DFT results

## MoNiRu2 (space group P-6m2, No. 187)
PBEsol results
unit cell volume (Z = 1): 52.97 Å³

## OsY3Zn2 (space group P4/mmm, No. 123)
optB88-vdW results
unit cell volume: 130.7 Å³
number of formula units Z: 1
volume per atom: 21.79 Å³

## O2Rb2Sr (space group P-3m1, No. 164)
r2SCAN results
cell volume (Z = 1): 123.8 Å³

## Mg3SeSnTe3 (space group Pmm2, No. 25)
r2SCAN results
unit cell volume (Z = 1): 277.3 Å³

## PtRuNi2Si4 (space group Pm)
vdW-DF2 results
volume of the conventional unit cell (8 atoms): 116.6 Å³
volume per atom: 14.57 Å³

## AsMnRu (space group P-62m, No. 189)
r2SCAN results
unit-cell volume: 132.8 Å³
number of formula units Z: 3

## Ca2GeSiSr2 (space group Imma, No. 74)
optPBE-vdW results
volume of the conventional unit cell: 756.4 Å³
number of atoms in the cell: 24

## S2Si (space group P2_1/c, No. 14)
r2SCAN+rVV10 results
unit cell volume (Z = 4): 274.3 Å³